Simulation summary

Calculations on the (201) Ho4SiTe3 surface in Cmmm with r²SCAN (remark: on (201), with the saddle 0.03 eV below the gas) yield an energy barrier for dissociating gaseous NH3 on the surface (r²SCAN) of 0.00 eV.